NbCo₄Pt (space group No. 216) / PBEsol+DMFT / γ 69.96 mJ/(mol K²)
Zr4AlC2Se (space group P-6m2) / DFT (r2SCAN) / energy above the ground-state hull 33 meV/atom / cohesive energy of the solid 6.57 eV per atom / Fermi-level density of states 0.20 per eV per atom / unrenormalised electronic heat capacity coefficient 3.76 mJ/(mol K²) / mass per unit volume 6.05 g/cc
Au₃In₂ in which platinum replaces 6 of 12 gold atoms / DFT (r2SCAN) / relative volume change upon formation from the pure elements -1.71 % / formation enthalpy ΔHf -0.391 eV/atom / formation energy relative to competing phases 0.028 eV/atom
Li8CdGa2 (space group R-3m) / DFT (r2SCAN) / energy above the ground-state hull 11 meV/atom / cohesive energy of the solid 1.99 eV per atom / Fermi-level density of states 0.34 per eV per atom / unrenormalised electronic heat capacity coefficient 8.9 mJ/(mol K²) / mass per unit volume 2.80 g/cc
Cu₃GaO₆ (space group No. 12) / PET-MAD, harmonic, at constant volume, on a structure that the potential relaxed and DFT didn't / constant-volume heat capacity CV at 298 K (MLIP, harmonic approximation) 185 J/(mol K)
BaYSn₃ (space group No. 63) / DFT (r2SCAN) / energy above the ground-state hull 86 meV/atom / cohesive energy of the solid 3.86 eV per atom / Fermi-level density of states 0.46 per eV per atom / unrenormalised electronic heat capacity coefficient 5.40 mJ/(mol K²) / mass per unit volume 5.91 g/cc / formation energy E_f calculated with spin–orbit coupling (SOC) -0.676 eV per atom
PdCu₂Sn₄ (space group No. 166) / PBEsol+DMFT / γ 5.943 mJ/(mol K²)
KEuSiS₄ (space group No. 11) / DFT (r2SCAN) / energy above the ground-state hull 11 meV/atom / cohesive energy of the solid 4.26 eV per atom / Fermi-level density of states 0.63 per eV per atom / unrenormalised electronic heat capacity coefficient 10.43 mJ/(mol K²) / mass per unit volume 3.26 g/cc [observed: KEuSiS4 (monoclinic): density 3.345 g/cm³ (170 K, calculated from X-ray cell, X-ray diffraction)]
Co₁₃Ni₂ (space group No. 2) / PBEsol+DMFT at 600 K with a fixed double counting / percentage of magnetic-ion-derived states at the poorer edge of the DMFT gap Eg, reported as 0 if Eg is zero or set by a wide band 0.00 % / electronic heat capacity coefficient by DMFT 708 mJ/(mol K²)
Ta₂V₂AuC₃ (space group No. 194) / DFT (r2SCAN) / energy above the ground-state hull 40 meV/atom / cohesive energy of the solid 7.00 eV per atom / Fermi-level density of states 0.63 per eV per atom / unrenormalised electronic heat capacity coefficient 11.92 mJ/(mol K²) / mass per unit volume 12.12 g/cc / formation energy E_f calculated with spin–orbit coupling (SOC) -0.561 eV per atom
BaNi₂Cl₆ (space group No. 14) / PET-OMat, harmonic, on a structure that the potential relaxed and DFT didn't / edge ratio ν_high/ν_low of the lowest-lying vibrational band gap predicted by an ML potential (1 for a gapless spectrum) 1 / EZP (ML potential) 28.7 meV/atom / MLIP vibrational entropy S_vib at 298 K 322.2 J/(mol K)
K₃SrEu₂O₆ (space group No. 12) / DFT (r2SCAN) / energy above the ground-state hull 7 meV/atom / cohesive energy of the solid 4.54 eV per atom / Fermi-level density of states 0.34 per eV per atom / unrenormalised electronic heat capacity coefficient 9.7 mJ/(mol K²) / mass per unit volume 4.88 g/cc
ZrPd2In (space group Fm-3m), (110) surface, 4.6 Å film / PBEsol+DMFT / γ 7.640 mJ/(mol K²)
In₃AsSb₂ (space group No. 156) / PET-OMAD-S (machine-learned potential) / minimum optical phonon frequency ω_min at the Γ point (imaginary modes negative) 33.66 cm⁻¹ / orientation-averaged linear thermal expansion coefficient αL(300 K) 7.127 10⁻⁶/K / Grüneisen parameter at 300 K 0.776 / Cp at 300 K 145.20 J/(mol K) / S at 298.15 K 254.94 J/(mol K)
Co₂PtAl₄ (space group No. 12) / PBEsol+DMFT / γ 7.658 mJ/(mol K²)
Pd8Se (space group P-62m) / DFT (r2SCAN) / energy above the ground-state hull 122 meV/atom / cohesive energy of the solid 3.90 eV per atom / Fermi-level density of states 1.11 per eV per atom / unrenormalised electronic heat capacity coefficient 23.49 mJ/(mol K²) / mass per unit volume 11.18 g/cc